PbS6SnTi2 (P4/mmm) by MACE-MPA-0 (machine-learned potential) => unit-cell volume 212.4 Å³, number of formula units Z 1
Al3Sc4Zn (R-3m) by r2SCAN => unit-cell volume (hexagonal axes) 457.0 Å³, number of formula units Z 3, volume per atom 19.04 Å³
Na2Sn5Zn (C2) by r2SCAN => unit-cell volume (16 atoms) 453.9 Å³
ordered Si0.5Sn0.5O2 (Cmmm) by HSE06 => unit-cell volume 117.5 Å³, number of atoms in the cell 12, volume per atom 9.792 Å³
Cu2LaLiP2 (P-3m1) by r2SCAN => unit-cell volume (Z = 1) 97.08 Å³
Ag2Cl6Ti (R-3) by r2SCAN => unit-cell volume (hexagonal axes) 636.3 Å³, number of atoms in the cell 27
C2Nb3Sn2Ti (P3m1) by PBEsol => unit-cell volume 122.2 Å³, number of atoms in the cell 8, volume per atom 15.28 Å³
AgHfNb (P4/nmm) by mBEEF => unit-cell volume 110.6 Å³, number of atoms in the cell 6
BePd2 (I4/mmm) by PBEsol => unit-cell volume 72.80 Å³, number of atoms in the cell 6
DyLuCu2O4 (P-3m1) by optB86b-vdW => unit-cell volume (8 atoms) 120.0 Å³, volume per atom 15.00 Å³
Ta3WC4 (C2/m) by r2SCAN => unit-cell volume 175.2 Å³, number of atoms in the cell 16
ordered SrSe0.25S0.75 (Cmmm) by PBEsol => unit-cell volume 439.5 Å³, number of atoms in the cell 16
Al3In3P2N3Sb (Pmm2) by PET-OMAD-S (machine-learned potential) => unit-cell volume 218.7 Å³, number of formula units Z 1
BrH6IS2 (R3m) by PBEsol+D3(BJ) (remark: doubtful: it relaxed to a cell whose proportions differ from the given one's by over 8%) => unit-cell volume (hexagonal axes, 30 atoms) 450.5 Å³
ordered Sn0.125Si0.375Ge0.5 (Amm2) by PET-OMAD-S (machine-learned potential) => unit-cell volume 366.3 Å³, number of atoms in the cell 16, volume per atom 22.90 Å³
AlGaS6Sc2 (R3) by PBE => unit-cell volume (hexagonal axes) 597.6 Å³, number of formula units Z 3